Calculations on melt-quenched amorphous 53ZnO–30SnO2–17SiO2 (mol%) with r2SCAN+rVV10 (remark: a learned potential made the glass) yield a mass density ρ_m of 5.446 g/cm^3, a Young's modulus of 104.900 GPa, a mean coordination of the cations of 4.782, an avg. bond length of 1.971 Å and a ΔE_f of -1.920 eV atom⁻¹.

Calculations on Hf5Nb3 (Pmmn, no. 59) with r²SCAN yield a mass per unit volume of 11.72 g/cm^3, a formation energy with respect to competing phases of 61 meV per atom, a cohesive energy (E_coh) of 6.33 eV atom⁻¹ and a DOS(E_F) of 0.99 per eV per atom.

Calculations on Rb5AuAs2 (P63/mmc, no. 194) with r2SCAN+rVV10 (remark: elastically unstable) yield a mass per unit volume of 4.29 g/cm^3.

Calculations on Cr2TeSe (P-6m2) with r²SCAN yield a mass per unit volume of 6.00 g/cm^3, a formation energy with respect to competing phases of 62 meV per atom, a cohesive energy (E_coh) of 3.44 eV atom⁻¹ and a DOS(E_F) of 0.38 per eV per atom.

With r2SCAN+U, we obtain for Bi5CoFe4O15 (P1, no. 1) a mass per unit volume of 7.71 g/cm^3 and a formation energy with respect to competing phases of 16 meV per atom.

Calculations on amorphous Ge35Te46Se19 with r2SCAN+rVV10 (remark: a learned potential made the glass) yield a dens. of 5.09 g/cm^3.

Calculations on a-Zr67W33 with r²SCAN (remark: a learned potential made the glass; some cells are partly ordered) yield a dens. of 9.71 g/cm^3.

With r2SCAN+rVV10, we obtain for AgCd2GaTe4 (Cm, no. 8) a mass per unit volume of 5.85 g/cm^3, a formation energy with respect to competing phases of 43 meV per atom and a cohesive energy (E_coh) of 2.73 eV atom⁻¹.

Calculations on Ce5Fe2B6 (R-3m, no. 166) with r²SCAN yield a mass per unit volume of 7.20 g/cm^3.

With r²SCAN, we obtain for amorphous Zr51Si23B14Ni12 (remark: a learned potential made the glass) a mass density ρ_m of 6.017 g/cm^3 and a ΔE_f of -0.516 eV atom⁻¹.

With r²SCAN, we obtain for Aurivillius-phase BBN a mass per unit volume of 7.67 g/cm^3.

Calculations on melt-quenched amorphous 63.4SiO2–36.6SrO (mol%) with r2SCAN+rVV10 (remark: a learned potential made the glass) yield a dens. of 3.25 g/cm^3.

Calculations on zirconium monoarsenide (Fm-3m, no. 225) with r²SCAN yield a mass per unit volume of 6.78 g/cm^3, a formation energy with respect to competing phases of 65 meV per atom, a cohesive energy (E_coh) of 5.55 eV atom⁻¹ and a DOS(E_F) of 0.50 per eV per atom.